Simulation summary

YGaN2 (P4/mmm, tetragonal) by DFT-PBEsol -> cell volume V (Z = 1) 49.74 Å³
BaSrZnN2 (P4/mmm, tetragonal) by r²SCAN+rVV10 -> unit cell volume (10 atoms) 205.6 Å³, volume per atom 20.56 Å³
SnSi5C6 (Pm) by PET-MAD-S 1.6 (machine-learned potential) -> volume of the conventional unit cell 135.0 Å³, number of formula units Z 1, volume per atom 11.25 Å³
ZrFeRhGa (F-43m) by DFT-r2SCAN -> unit cell volume 232.8 Å³, number of atoms in the cell 16
Pb4Se3Te (R-3m, rhombohedral) by DFT-r2SCAN -> cell volume (hexagonal axes) 737.9 Å³, number of formula units Z 3
Zr3Pt2Si4 (C2/m, monoclinic) by BLYP -> volume of the unit cell (18 atoms) 321.5 Å³
KNbO3 (Pm-3m) by DFT-PBEsol -> conventional cell volume 63.30 Å³, number of formula units Z 1
LaSbO4 (I41/a, tetragonal) by DFT-r2SCAN -> cell volume 344.1 Å³, number of formula units Z 4
TaNbCN (P3m1, trigonal) by DFT-PBE -> unit cell volume 44.97 Å³, number of formula units Z 1, volume per atom 11.24 Å³
Ir4Rh (I4/m) by PET-OMat-S (machine-learned potential) -> cell volume 144.0 Å³, number of atoms in the cell 10, volume per atom 14.40 Å³
Ti4CSb2N (P-3m1) by r²SCAN+SOC -> unit cell volume (8 atoms) 117.7 Å³
wurtzite InSb by DFT-PBE -> volume of the unit cell 146.1 Å³, number of formula units Z 2